Computed values

## TiLi (space group P4/nmm)
HSE06 hybrid DFT results
lowest zone-center optical phonon frequency (negative if imaginary): 121.4 cm-1